Computed values

| crystal | symmetry | theory | ρ(300 K) [μΩ-cm] |
|---|---|---|---|
| Ti5ON4 | R-3m | r²SCAN | 50.5 |